Simulation summary

## SrAl$_{2}$Si$_{2}$O$_{8}$ (strontium aluminosilicate) (P$\bar{3}$)
DFT-HSE06 results
unit-cell volume: 178.6 Å³
number of atoms in the cell: 13

## AuRbS$_{2}$ (Cmcm)
MACE-MPA-0 (machine-learned potential) results
remark: doubtful: it relaxed to a cell whose proportions differ from the given one's by over 8%
unit-cell volume: 570.9 Å³
number of formula units Z: 4
volume per atom: 35.68 Å³

## MgWN2 (P63/mmc)
PET-OMat-S (machine-learned potential) results
unit-cell volume: 79.09 Å³
number of atoms in the cell: 8
volume per atom: 9.886 Å³

## Be$_{5}$Os$_{3}$Si (P$\bar{6}$2m)
DFT-r2SCAN results
unit-cell volume (Z = 1): 91.80 Å³

## Ni$_{3}$FeMn$_{8}$As$_{4}$ (P$\bar{4}$3m)
PET-OMat-S (machine-learned potential) results
unit-cell volume: 194.1 Å³
number of formula units Z: 1

## CoFeLi$_{2}$O$_{4}$ (C2/m)
DFT-PBEsol results
unit-cell volume (16 atoms): 134.2 Å³
volume per atom: 8.388 Å³

## Cd$_{3}$MgO$_{4}$ (P$\bar{4}$3m)
AM05 results
unit-cell volume: 121.4 Å³
number of atoms in the cell: 8

## rock-salt SrO (Fm-3m)
DFT-PBEsol results
unit-cell volume: 135.3 Å³
number of atoms in the cell: 8
volume per atom: 16.92 Å³

## rock-salt AgCl (Fm-3m)
revTPSS results
unit-cell volume: 168.8 Å³
number of atoms in the cell: 8

## Ru$_{2}$YbAs$_{2}$ (I4/mmm)
DFT-r2SCAN results
unit-cell volume: 176.4 Å³
number of atoms in the cell: 10
volume per atom: 17.64 Å³

## BeNaAs (P6$_{3}$/mmc)
DFT-PBEsol results
unit-cell volume (6 atoms): 111.1 Å³

## Mg3Te2S (Cm)
PET-OMAD-S+D3(BJ) (machine-learned potential) results
unit-cell volume (Z = 4): 652.3 Å³
volume per atom: 27.18 Å³

## Ca2Y4Ir4Ge3Si3 (Cm)
DFT-r2SCAN results
unit-cell volume: 629.8 Å³
number of formula units Z: 2
volume per atom: 19.68 Å³

## Pb$_{2}$SSe (R$\bar{3}$m)
DFT-PBE results
unit-cell volume (hexagonal axes): 341.1 Å³
number of atoms in the cell: 12

## Sr2Zn2Al (Immm)
MACE-MPA-0 (machine-learned potential) results
unit-cell volume: 269.6 Å³
number of atoms in the cell: 10

## AlCuNi$_{2}$ (P4/mmm)
DFT-r2SCAN results
unit-cell volume (Z = 4): 179.5 Å³